AgMn(PO4)2 [C2/m] by r2SCAN+U (remark: elastically unstable) => stiffness matrix element C11 150 GPa, stiffness matrix element C12 69.9 GPa, stiffness matrix element C13 40.4 GPa, stiffness matrix element C22 259 GPa, stiffness matrix element C23 66.3 GPa, stiffness matrix element C33 121 GPa